Calculated properties

Hf2GeO6 (space group I41/a) | r2SCAN meta-GGA | electron self-trapping energy: 0.89 eV | energy of the self-trapped electron level below the conduction band edge: 2.52 eV | energy gain from electron self-localization on a metal or metalloid atom: 0.89 eV